First-principles data

hexagonal Pd₂Si (P6̄2m, no. 189) | r²SCAN | electrons part of heat capacity 0.3 J/(mol K)
orthorhombic YGe₃ (Cmcm, no. 63) | r²SCAN | electrons part of heat capacity 0.8 J/(mol K)